Computed values

Within strained cells' levels (r2SCAN, without spin-orbit coupling), GaInTe2 [R3m] (temperature: 600, bands: hse06, carriers: electrons, doping: 19) is found to have an electron deformation potential of 1.9 eV.
PbTlLiO4 [Imma] was studied in strained cells' levels (r2SCAN, without spin-orbit coupling), where its electron deformation potential equals 2.1 eV.